According to DFT (PBE), TiLuN2 in P4/mmm, no. 123 has a N(E) within ~0.4 eV of EF of 0.323 states/eV per atom and a formation energy referenced to the Fm-3m phases of LuN and TiN of 158.0 meV/atom.
At the isotropic Eliashberg theory in r2SCAN level, InMg2Sc3 in P-3m1, no. 164 shows an isotropic Eliashberg Tc of 0.0 K.
According to DFT (PBEsol), CdMgTe2 in R3m, no. 160 has a K0 of 39 GPa.
According to DFT (PBE), Ga2NiHf3Sc3 in P-62m, no. 189 has a shear elastic modulus of 47 GPa and an elastic modulus (E) of 120 GPa.